DFT results

Calculations on InAl2GaPSb3 (space group Cm) with PET-OMat-S (machine-learned potential) yield a conventional cell volume of 464.7 Å³ and a number of atoms in the cell of 16.
Calculations on niobium disulfide (space group R-3m) with rVV10 yield a unit cell volume (hexagonal axes) of 183.7 Å³ and a number of atoms in the cell of 9.